Calculated properties

## M'-type YTaO₄, temperature: 300 K
r2SCAN results
a-axis lattice thermal conductivity: 7.1 W/m·K
κ_lat (b axis): 4.7 W/m·K
κph ∥ c: 7.7 W/m·K

## SrRu₂BP (space group I4mm, #107)
r2SCAN results
small-sphere absorption in water over the 400–700 nm range: 15 μm²/μm³
small-sphere absorption in water over the 700–1350 nm range: 7.2 μm²/μm³

## layered antiperovskite Na₄OI₂
r2SCAN results
average phonon frequency of the Na atoms: 164 cm⁻¹
average phonon frequency of the O atoms: 312 cm⁻¹
average phonon frequency of the I atoms: 63 cm⁻¹

## ScAlTeO₆ (space group P-31c, #163), conduction electrons
HSE06 + SOC results
Seebeck coefficient S at T = 900 K and doping concentration 1e+18 cm⁻³: -754 μV/K
Seebeck coefficient S at T = 900 K and doping concentration 1e+19 cm⁻³: -556 μV/K
Seebeck coefficient S at T = 900 K and doping concentration 1e+20 cm⁻³: -359 μV/K
Seebeck coefficient S at T = 900 K and doping concentration 1e+21 cm⁻³: -172 μV/K

## CaMgIr₂Ga₂ (space group P-3m1, #164)
r2SCAN results
density of states at the Fermi level: 0.31 per eV per atom

## Ca₂CoO₄ (space group P2₁/c, #14)
HSE06 results
calculated lowest direct bandgap: 3.05 eV

## NbPd₉Bi₂ (space group P4/mmm, #123)
r2SCAN results
small-sphere absorption in water over the 400–700 nm range: 12 μm²/μm³
small-sphere absorption in water over the 700–1350 nm range: 3.5 μm²/μm³

## KNa₆Au₄ (space group P-6m2, #187)
r2SCAN results
imaginary dielectric function ε2 (interband only) at 0.5 eV: 50
imaginary dielectric function ε2 (interband only) at 0.75 eV: 23
imaginary dielectric function ε2 (interband only) at 1 eV: 19
imaginary dielectric function ε2 (interband only) at 1.25 eV: 18
imaginary dielectric function ε2 (interband only) at 1.5 eV: 9.5
imaginary dielectric function ε2 (interband only) at 2 eV: 4.4